{"compound": "lonsdaleite Ge", "system": "Geᵢ defect, in the growth that favours it most", "method": "r2SCAN with HSE06 band edges", "E_form at the VBM (q = +2) [eV]": 3.45, "E_form at the VBM (q = +1) [eV]": 3.73, "E_form at the VBM (q = -1) [eV]": 4.16}
{"compound": "diopside-type CaMgGe₂O₆", "system": "v_Mg defect, in the growth that favours it most", "method": "r2SCAN with HSE06 band edges", "remark": "further charges may be stable", "E_form at the VBM (q = +1) [eV]": 3.93, "E_form at the VBM (q = 0) [eV]": 5.51, "E_form at the VBM (q = -1) [eV]": 6.48, "E_form at the VBM (q = -2) [eV]": 8.66}
{"compound": "Cu6 Nb1 Se8 Ta1", "space_group": "F4̄3m, No. 216", "system": "Cu_Nb defect, in the growth that favours it most", "method": "r2SCAN with HSE06 band edges", "E_form at the VBM (q = -1) [eV]": 2.15, "E_form at the VBM (q = -2) [eV]": 4.13, "E_form at the VBM (q = -3) [eV]": 6.84}
{"compound": "Ca4 N2 Pd1", "space_group": "Cmcm, No. 63", "system": "v_Pd defect, in the growth that favours it most", "method": "r2SCAN with HSE06 band edges", "E_form at the VBM (q = +2) [eV]": -0.57}